Calculated properties

Hf3S2Se2Te2 [P3m1] (-1.5% biaxial strain in the (0001) plane) was studied in rVV10, where its lowest q = 0 optical phonon frequency ν<sub>opt</sub> (minus sign if imaginary) equals 16.73 cm⁻¹.

Within DFT (LDA), CuSnSb [F-43m] is found to have a lowest q = 0 optical phonon frequency ν<sub>opt</sub> (minus sign if imaginary) of 95.07 cm⁻¹.

Within DFT-r2SCAN, YPd2Al [P63/mmc] is found to have a lowest q = 0 optical phonon frequency ν<sub>opt</sub> (minus sign if imaginary) of 74.79 cm⁻¹.

Within BEEF-vdW, KGaGe [P6<sub>3</sub>/mmc, hexagonal] (remark: doubtful: the smearing may have much effect on the result) is found to have a lowest q = 0 optical phonon frequency ν<sub>opt</sub> (minus sign if imaginary) of 16.31 cm⁻¹.

Within DFT-r2SCAN, CaNbOsGa [F-43m, cubic] is found to have a lowest q = 0 optical phonon frequency ν<sub>opt</sub> (minus sign if imaginary) of 146.3 cm⁻¹.

Within DFT-PBEsol, CsYCdBr<sub>6</sub> [P312, trigonal] is found to have a lowest q = 0 optical phonon frequency ν<sub>opt</sub> (minus sign if imaginary) of 27.14 cm⁻¹.

Within DFT-r2SCAN, BeCd<sub>2</sub>HgSe<sub>4</sub> [Pmm2, orthorhombic] is found to have a lowest q = 0 optical phonon frequency ν<sub>opt</sub> (minus sign if imaginary) of 23.87 cm⁻¹, an orientation-averaged phonon thermal conductivity at room temperature of 1.695 W/m·K and an isotopically pure lattice thermal conductivity κ<sub>pure</sub> at room temperature, averaged over x, y and z of 1.713 W/m·K.

LaNiO<sub>4</sub> [P-1, triclinic] (+2% uniaxial deformation along [001], cell otherwise fixed) was studied in PET-OMat-S (machine-learned potential), where its lowest q = 0 optical phonon frequency ν<sub>opt</sub> (minus sign if imaginary) equals 88.78 cm⁻¹.

Within DFT-r2SCAN, KLuSe<sub>2</sub> [P-3m1, trigonal] (ε<sub>biax</sub> = -1% in the (10-10) plane) is found to have a lowest q = 0 optical phonon frequency ν<sub>opt</sub> (minus sign if imaginary) of 84.18 cm⁻¹, a ⟨ε<sub>∞</sub>⟩ of 5.004 and a mean long-wavelength refractive index of 2.237.

Within MACE-MPA-0 (machine-learned potential), CrAu<sub>2</sub>Pd [P4/mmm, tetragonal] is found to have a lowest q = 0 optical phonon frequency ν<sub>opt</sub> (minus sign if imaginary) of 85.53 cm⁻¹.

Within DFT-PBEsol, LiMgSb [P6<sub>3</sub>mc, hexagonal] is found to have a lowest q = 0 optical phonon frequency ν<sub>opt</sub> (minus sign if imaginary) of 58.74 cm⁻¹, a ⟨ε<sub>∞</sub>⟩ of 10.92, an orientation-averaged phonon thermal conductivity at room temperature of 2.981 W/m·K, a κ<sub>ph</sub>(300 K) perpendicular to the c axis of 2.729 W/m·K, an isotopically pure lattice thermal conductivity κ<sub>pure</sub> at room temperature, averaged over x, y and z of 2.999 W/m·K and a mean long-wavelength refractive index of 3.304.

MgRh<sub>5</sub> [R32, rhombohedral] was studied in DFT-r2SCAN, where its lowest q = 0 optical phonon frequency ν<sub>opt</sub> (minus sign if imaginary) equals 101.1 cm⁻¹.

In4BiSb3 [I4mm] (at 0.5 GPa) was studied in MACE-MPA-0 (machine-learned potential), where its lowest q = 0 optical phonon frequency ν<sub>opt</sub> (minus sign if imaginary) equals 32.88 cm⁻¹.

Within PET-MAD-S 1.6 (machine-learned potential), Ta<sub>2</sub>AlC MAX phase [P6<sub>3</sub>/mmc, hexagonal] is found to have a lowest q = 0 optical phonon frequency ν<sub>opt</sub> (minus sign if imaginary) of 56.77 cm⁻¹.

In<sub>3</sub>B<sub>2</sub>NAs<sub>4</sub> [R3m, rhombohedral] was studied in DFT-r2SCAN, where its lowest q = 0 optical phonon frequency ν<sub>opt</sub> (minus sign if imaginary) equals 34.15 cm⁻¹.

Within PET-OMAD-S+D3(BJ) (machine-learned potential), SiH<sub>3</sub>Cl [Cmc2<sub>1</sub>, orthorhombic] (at p = 4 GPa) is found to have a lowest q = 0 optical phonon frequency ν<sub>opt</sub> (minus sign if imaginary) of 76.79 cm⁻¹.

SrHOI [P6<sub>3</sub>mc, hexagonal] was studied in DFT (LDA), where its lowest q = 0 optical phonon frequency ν<sub>opt</sub> (minus sign if imaginary) equals 27.03 cm⁻¹, its ⟨ε<sub>∞</sub>⟩ equals 3.749, its mean long-wavelength refractive index equals 1.936 and its signed birefringence (n<sub>ε</sub> − n<sub>ω</sub>) equals -0.018.

Within DFT-r2SCAN, RbAuF6 [R-3] is found to have a lowest q = 0 optical phonon frequency ν<sub>opt</sub> (minus sign if imaginary) of 73.62 cm⁻¹, a ⟨ε<sub>∞</sub>⟩ of 2.450, a mean long-wavelength refractive index of 1.565 and a signed birefringence (n<sub>ε</sub> − n<sub>ω</sub>) of 0.029.

Within DFT-PBEsol, CaPd2Sn [R-3m] is found to have a lowest q = 0 optical phonon frequency ν<sub>opt</sub> (minus sign if imaginary) of 75.15 cm⁻¹.

Within PET-OMat-S (machine-learned potential), ScCuGe [P63/mmc] is found to have a lowest q = 0 optical phonon frequency ν<sub>opt</sub> (minus sign if imaginary) of -117.2 cm⁻¹.

Mo<sub>2</sub>SiP [Pmn2<sub>1</sub>, orthorhombic] was studied in DFT-PBEsol, where its lowest q = 0 optical phonon frequency ν<sub>opt</sub> (minus sign if imaginary) equals 157.1 cm⁻¹, its electron-phonon coupling constant λ equals 0.419 and its electron MFP at room temperature equals 3.839 nm.

Within DFT-PBEsol, Mg<sub>3</sub>VO<sub>4</sub> [P2/c, monoclinic] (-3.6% equibiaxial strain in (100), other strain components zero) is found to have a lowest q = 0 optical phonon frequency ν<sub>opt</sub> (minus sign if imaginary) of 120.7 cm⁻¹.

Within PET-OMat-S (machine-learned potential), SrAu2Sn2 [P21/m] is found to have a lowest q = 0 optical phonon frequency ν<sub>opt</sub> (minus sign if imaginary) of 25.24 cm⁻¹.

Ca<sub>3</sub>As<sub>2</sub> [P-3m1, trigonal] was studied in DFT-PBEsol, where its lowest q = 0 optical phonon frequency ν<sub>opt</sub> (minus sign if imaginary) equals 105.5 cm⁻¹.